Calculated properties

formula  space group  theory  result
rock-salt germanium(II) selenide  -  GGA-PBE  unit cell volume (Z = 4) 180.9 Å³
tetragonal Li<sub>4</sub>Zr<sub>2</sub>SiGeO<sub>10</sub>  P-4m2  rigid-ion Morse (force field)  cell volume 202.1 Å³; number of formula units Z 1
Cu2Pt  P-3m1  rMS-RPBEl  conventional cell volume 38.72 Å³; number of formula units Z 1
tetragonal TmRhSi<sub>3</sub>  I4mm  r²SCAN  unit cell volume 165.1 Å³; number of atoms in the cell 10
hexagonal KTlGe  P-6m2  GGA-PBEsol  unit cell volume 99.10 Å³; number of formula units Z 1
monoclinic Be<sub>2</sub>Si<sub>2</sub>As<sub>3</sub>P  Pm  SOGGA11  cell volume 146.3 Å³; number of formula units Z 1; volume per atom 18.29 Å³
orthorhombic Ba<sub>2</sub>LaTaO<sub>6</sub>  Amm2  GGA-PBE  volume of the conventional unit cell 368.2 Å³; number of formula units Z 2
tetragonal arsenic (As)  P4/mmm  PBE+D3(BJ)  conventional cell volume (1 atom) 19.53 Å³